Computed values

crystal  symmetry  theory  result
CsRbZnFeH6  P3m1  HSE06  cell volume V (Z = 1) 150.1 Å³
Hf4SbN3  P6_3/mmc, no. 194  r2SCAN  unit cell volume 224.3 Å³; number of formula units Z 2
InB2Sb3  Imm2, no. 44  r2SCAN  cell volume 274.2 Å³; number of formula units Z 2
Hf2ZrC3  Cmcm, no. 63  PBE  unit cell volume 305.1 Å³; number of formula units Z 4
LuTaO4  P-4m2, no. 115  PBEsol  unit cell volume (Z = 1) 66.26 Å³
ordered Sr0.75Ca0.25Au  Im-3m, no. 229  r2SCAN  unit-cell volume (16 atoms) 425.4 Å³; volume per atom 26.59 Å³
MgNi2B2  I4/mmm, no. 139  r2SCAN  conventional cell volume 97.90 Å³; number of formula units Z 2
ZrSi3CGe3  R3m, no. 160  PBE  cell volume V (hexagonal axes) 457.0 Å³; number of atoms in the cell 24
Sc5Mg2Rh2In  P4/mbm, no. 127  r2SCAN  cell volume V 439.8 Å³; number of atoms in the cell 20
Zr4SnPN2  P-6m2, no. 187  r²SCAN+rVV10  unit cell volume (8 atoms) 129.4 Å³
Tl2AsPF8  C2, no. 5  LDA  unit cell volume 404.4 Å³; number of formula units Z 2
SnSi2  P6/mmm, no. 191  PBEsol  cell volume V (Z = 1) 58.56 Å³
GeSi5N8  Pm, no. 6  PBE  cell volume 153.3 Å³; number of formula units Z 1
Rb2NaInF6  Fm-3m, no. 225  PBEsol  volume of the conventional unit cell (40 atoms) 654.9 Å³
SnB4O7  P2_12_12, no. 18  r²SCAN+rVV10  conventional cell volume 235.7 Å³; number of atoms in the cell 24; volume per atom 9.820 Å³
Sc2RuIr  Fm-3m, no. 225  r2SCAN  volume of the conventional unit cell (Z = 4) 262.1 Å³
Ba3Hf2TiP6  C2/m, no. 12  PET-MAD-S 1.6 (machine-learned potential)  unit cell volume (Z = 2) 575.1 Å³
InAlPBi  P222_1, no. 17  mBEEF  unit cell volume 227.2 Å³; number of atoms in the cell 8
CuHg3O4  C2/c, no. 15  r²SCAN+U  conventional cell volume 460.5 Å³; number of atoms in the cell 32
Cd2Hg5Te7  R3m, no. 160  PET-OMat-S (machine-learned potential)  volume of the conventional unit cell (hexagonal axes, Z = 3) 1548 Å³
Cu2GaAsSe4  I-42m, no. 121  PET-OMat-S (machine-learned potential)  unit cell volume 380.6 Å³; number of atoms in the cell 16
CoNi3Ag2Sn2  Pm, no. 6  PBEsol  unit cell volume 114.5 Å³; number of formula units Z 1
LuYO3  P2/m  PBEsol  unit-cell volume 128.8 Å³; number of formula units Z 2
Ag2ZnSnS4  I-4  r2SCAN  unit-cell volume 367.8 Å³; number of formula units Z 2
LiB  R-3m  r²SCAN+rVV10  unit-cell volume (hexagonal axes, Z = 6) 135.5 Å³
Ti12IrIn3  P4/mmm, no. 123  r2SCAN  unit-cell volume (Z = 1) 286.9 Å³
Sn3P4  P6_3/m, no. 176  r2SCAN  volume of the conventional unit cell (14 atoms) 413.0 Å³
ThRh2In2  P4/nmm, no. 129  r2SCAN  conventional cell volume 214.3 Å³; number of formula units Z 2
Li2GeSSe2  Imm2, no. 44  HSE06  conventional cell volume 266.9 Å³; number of formula units Z 2
Rb2SiTeSeS  C2/m  r²SCAN+rVV10  volume of the conventional unit cell (Z = 4) 838.1 Å³; volume per atom 34.92 Å³
W2MoN3  P-6m2, no. 187  PBEsol  unit cell volume 60.17 Å³; number of formula units Z 1
Ba2Hf2Si3O12  P2_13, no. 198  r2SCAN  unit cell volume (Z = 4) 1091 Å³